Q: What does r2SCAN give for monoclinic IrRh2La6 (space group P21/c)?
A: The La 5d orbital occupancy per atom is 2.1, the occupied La 5d band center relative to the Fermi level is -1.86 eV, the La 4f orbital occupancy per atom is 0.2, the occupied La 4f band center relative to the Fermi level is -2.08 eV, the Rh 4d orbital occupancy per atom is 8.3 and the occupied Rh 4d band center relative to the Fermi level is -2.52 eV.

Task: estimate the r2SCAN result for tetragonal Au9CuMg2 (space group P4/mmm).
Answer: Cu 3d orbital occupancy per atom 9.8, occupied Cu 3d band center relative to the Fermi level -2.33 eV, Au 5d orbital occupancy per atom 9.8 and occupied Au 5d band center relative to the Fermi level -4.80 eV

Q: What does r2SCAN give for La2Rh4P3 (space group I-4m2)?
A: The P 3p orbital occupancy per atom is 3.5 and the occupied P 3p band center relative to the Fermi level is -4.23 eV.

Q: What does r2SCAN give for rhombohedral PtTl3Rb3O8 (space group R-3m)?
A: The Pt 5d orbital occupancy per atom is 7.6, the centre of gravity of the occupied Pt 5d states with respect to the top of the valence band is -3.41 eV, the O 2p orbital occupancy per atom is 5.0 and the centre of gravity of the occupied O 2p states with respect to the top of the valence band is -2.49 eV.

Task: estimate the r2SCAN result for La6CoRhPt2 (space group R3).
Answer: La 5d orbital occupancy per atom 2.1, occupied La 5d band center relative to the Fermi level -2.06 eV, La 4f orbital occupancy per atom 0.2, occupied La 4f band center relative to the Fermi level -2.01 eV, Co 3d orbital occupancy per atom 8.0 and occupied Co 3d band center relative to the Fermi level -1.45 eV

Q: What does r2SCAN give for orthorhombic WSb2O6 (space group Aea2)?
A: The O 2p orbital occupancy per atom is 4.9 and the centre of gravity of the occupied O 2p states with respect to the top of the valence band is -3.27 eV.

Task: estimate the r2SCAN+U result for monoclinic PuCs2I2Br4 (space group C2/m).
Answer: Cs 5p orbital occupancy per atom 6.0, centre of gravity of the occupied Cs 5p states with respect to the top of the valence band -7.04 eV, Pu 6d orbital occupancy per atom 2.4, Pu 5f orbital occupancy per atom 4.9, centre of gravity of the occupied Pu 5f states with respect to the top of the valence band -1.81 eV and I 5p orbital occupancy per atom 5.3

Q: What does r2SCAN+rVV10 give for rhombohedral FeLa2Si (space group R3m)?
A: The Si 3p orbital occupancy per atom is 3.0 and the occupied Si 3p band center relative to the Fermi level is -2.62 eV.

Task: estimate the r2SCAN result for La2TaIr4Ge3 (space group P-4m2).
Answer: La 5d orbital occupancy per atom 2.2, occupied La 5d band center relative to the Fermi level -2.78 eV, La 4f orbital occupancy per atom 0.2, occupied La 4f band center relative to the Fermi level -2.09 eV, Ta 5d orbital occupancy per atom 3.8 and occupied Ta 5d band center relative to the Fermi level -3.00 eV

Task: estimate the r2SCAN result for monoclinic IrBiO4 (space group P21/c).
Answer: Bi 6s orbital occupancy per atom 1.7, occupied Bi 6s band center relative to the Fermi level -9.13 eV, Bi 6p orbital occupancy per atom 1.2, occupied Bi 6p band center relative to the Fermi level -4.99 eV, Ir 5d orbital occupancy per atom 6.5 and occupied Ir 5d band center relative to the Fermi level -4.15 eV

Q: What does r2SCAN+rVV10 give for cubic InNaCs2At6 (space group Fm-3m)?
A: The Cs 5p orbital occupancy per atom is 6.0, the centre of gravity of the occupied Cs 5p states with respect to the top of the valence band is -7.95 eV, the In 5s orbital occupancy per atom is 1.1, the centre of gravity of the occupied In 5s states with respect to the top of the valence band is -5.43 eV, the In 5p orbital occupancy per atom is 1.7 and the centre of gravity of the occupied In 5p states with respect to the top of the valence band is -5.13 eV.

Task: estimate the r2SCAN result for tetragonal Al4Zn3AuLa2 (space group P-4m2).
Answer: Zn 3d orbital occupancy per atom 9.9, occupied Zn 3d band center relative to the Fermi level -7.55 eV, Al 3p orbital occupancy per atom 2.6 and occupied Al 3p band center relative to the Fermi level -2.72 eV

Task: estimate the r2SCAN+U result for Cu2FeIrO4 (space group P-3m1).
Answer: O 2p orbital occupancy per atom 5.1 and centre of gravity of the occupied O 2p states with respect to the top of the valence band -5.51 eV

Q: What does r2SCAN give for tetragonal Al3Zn4CuLa2 (space group P-4m2)?
A: The Zn 3d orbital occupancy per atom is 9.9, the occupied Zn 3d band center relative to the Fermi level is -7.39 eV, the Al 3p orbital occupancy per atom is 2.9 and the occupied Al 3p band center relative to the Fermi level is -2.41 eV.

Q: What does r2SCAN give for Cu2AlSe2S (space group Cc)?
A: The Cu 3d orbital occupancy per atom is 9.6, the occupied Cu 3d band center relative to the Fermi level is -2.11 eV, the Al 3p orbital occupancy per atom is 1.7, the Se 4p orbital occupancy per atom is 4.7, the occupied Se 4p band center relative to the Fermi level is -3.36 eV and the S 3p orbital occupancy per atom is 4.9.

Q: What does r2SCAN give for Pb2(CO3)(S2O3) (space group Pnma)?
A: The S 3p orbital occupancy per atom is 2.9, the centre of gravity of the occupied S 3p states with respect to the top of the valence band is -3.02 eV, the O 2p orbital occupancy per atom is 4.8 and the centre of gravity of the occupied O 2p states with respect to the top of the valence band is -4.11 eV.

Q: What does r2SCAN+rVV10 give for monoclinic BiGaIn (space group P21/m)?
A: The In 5s orbital occupancy per atom is 1.3, the occupied In 5s band center relative to the Fermi level is -4.86 eV, the In 5p orbital occupancy per atom is 1.7, the Ga 4s orbital occupancy per atom is 1.3, the occupied Ga 4s band center relative to the Fermi level is -5.67 eV and the Ga 4p orbital occupancy per atom is 1.9.

Task: estimate the r2SCAN result for orthorhombic MoV14Ta (space group Cmmm).
Answer: Ta 5d orbital occupancy per atom 4.2, occupied Ta 5d band center relative to the Fermi level -1.96 eV, V 3d orbital occupancy per atom 4.0, occupied V 3d band center relative to the Fermi level -1.42 eV, Mo 4d orbital occupancy per atom 5.5 and occupied Mo 4d band center relative to the Fermi level -2.17 eV

Task: estimate the r2SCAN result for monoclinic FeBaN3 (space group C2/m).
Answer: Ba 5p orbital occupancy per atom 6.0, occupied Ba 5p band center relative to the Fermi level -13.19 eV, Fe 3d orbital occupancy per atom 6.5, occupied Fe 3d band center relative to the Fermi level -2.75 eV, N 2p orbital occupancy per atom 3.7 and occupied N 2p band center relative to the Fermi level -5.32 eV

Q: What does r2SCAN+U give for rhombohedral VBe2TlF8 (space group R-3)?
A: The F 2p orbital occupancy per atom is 5.6 and the centre of gravity of the occupied F 2p states with respect to the top of the valence band is -4.43 eV.

Q: What does r2SCAN give for rhombohedral K5H4Cl (space group R-3m)?
A: The K 3p orbital occupancy per atom is 6.0, the centre of gravity of the occupied K 3p states with respect to the top of the valence band is -12.81 eV, the H 1s orbital occupancy per atom is 1.6, the centre of gravity of the occupied H 1s states with respect to the top of the valence band is -0.22 eV, the Cl 3p orbital occupancy per atom is 5.8 and the centre of gravity of the occupied Cl 3p states with respect to the top of the valence band is -2.29 eV.

Task: estimate the r2SCAN result for tetragonal RuY2LaCa (space group P4/mmm).
Answer: Ru 4d orbital occupancy per atom 7.5 and occupied Ru 4d band center relative to the Fermi level -2.33 eV

Task: estimate the r2SCAN+rVV10 result for monoclinic C7H2BrCl2N (space group P21/c).
Answer: Br 4p orbital occupancy per atom 5.0, centre of gravity of the occupied Br 4p states with respect to the top of the valence band -1.74 eV, Cl 3p orbital occupancy per atom 5.0 and centre of gravity of the occupied Cl 3p states with respect to the top of the valence band -3.00 eV

Q: What does r2SCAN give for orthorhombic In2Ag3Ba3 (space group Cmcm)?
A: The Ba 5p orbital occupancy per atom is 6.0, the occupied Ba 5p band center relative to the Fermi level is -14.17 eV, the Ag 4d orbital occupancy per atom is 9.9, the occupied Ag 4d band center relative to the Fermi level is -4.82 eV, the In 5s orbital occupancy per atom is 1.6 and the occupied In 5s band center relative to the Fermi level is -5.26 eV.

Task: estimate the r2SCAN result for tetragonal Al2Cu5Mg (space group I41/amd).
Answer: Cu 3d orbital occupancy per atom 9.8, occupied Cu 3d band center relative to the Fermi level -3.60 eV, Al 3p orbital occupancy per atom 3.1 and occupied Al 3p band center relative to the Fermi level -3.68 eV

Task: estimate the r2SCAN+U result for monoclinic Al4Co2Zn3O12 (space group C2/m).
Answer: Zn 3d orbital occupancy per atom 9.9, centre of gravity of the occupied Zn 3d states with respect to the top of the valence band -4.02 eV, Co 3d orbital occupancy per atom 7.2, centre of gravity of the occupied Co 3d states with respect to the top of the valence band -1.54 eV, Al 3p orbital occupancy per atom 0.6 and centre of gravity of the occupied Al 3p states with respect to the top of the valence band -4.11 eV

Task: estimate the r2SCAN result for monoclinic Cu5Pt6P (space group C2/m).
Answer: Pt 5d orbital occupancy per atom 9.1, occupied Pt 5d band center relative to the Fermi level -3.45 eV, Cu 3d orbital occupancy per atom 9.7, occupied Cu 3d band center relative to the Fermi level -2.44 eV, P 3p orbital occupancy per atom 3.4 and occupied P 3p band center relative to the Fermi level -6.25 eV

Q: What does r2SCAN+rVV10 give for triclinic C10H13BiCl2O2 (space group P-1)?
A: The Bi 6p orbital occupancy per atom is 1.7, the centre of gravity of the occupied Bi 6p states with respect to the top of the valence band is -2.64 eV, the O 2p orbital occupancy per atom is 4.3, the centre of gravity of the occupied O 2p states with respect to the top of the valence band is -4.36 eV, the Cl 3p orbital occupancy per atom is 5.5 and the centre of gravity of the occupied Cl 3p states with respect to the top of the valence band is -1.60 eV.

Q: What does r2SCAN give for TaMn2Pt (space group P4/mmm)?
A: The Ta 5d orbital occupancy per atom is 4.1, the occupied Ta 5d band center relative to the Fermi level is -2.86 eV, the Mn 3d orbital occupancy per atom is 5.7, the occupied Mn 3d band center relative to the Fermi level is -2.68 eV, the Pt 5d orbital occupancy per atom is 8.9 and the occupied Pt 5d band center relative to the Fermi level is -4.25 eV.

Q: What does r2SCAN+rVV10 give for monoclinic C14H20N2NaO2P (space group Cc)?
A: The N 2p orbital occupancy per atom is 3.9, the centre of gravity of the occupied N 2p states with respect to the top of the valence band is -3.05 eV, the H 1s orbital occupancy per atom is 0.7 and the centre of gravity of the occupied H 1s states with respect to the top of the valence band is -5.48 eV.

Task: estimate the r2SCAN result for orthorhombic Co2VScSb2 (space group Pmn21).
Answer: Sc 3d orbital occupancy per atom 2.0, centre of gravity of the occupied Sc 3d states with respect to the top of the valence band -1.84 eV, V 3d orbital occupancy per atom 3.9, centre of gravity of the occupied V 3d states with respect to the top of the valence band -1.68 eV, Co 3d orbital occupancy per atom 8.1 and centre of gravity of the occupied Co 3d states with respect to the top of the valence band -1.51 eV

Task: estimate the r2SCAN result for trigonal Cu2LaBaGe2 (space group P-3m1).
Answer: Cu 3d orbital occupancy per atom 9.7, occupied Cu 3d band center relative to the Fermi level -2.90 eV, Ge 4s orbital occupancy per atom 1.5, occupied Ge 4s band center relative to the Fermi level -8.05 eV, Ge 4p orbital occupancy per atom 3.6 and occupied Ge 4p band center relative to the Fermi level -1.75 eV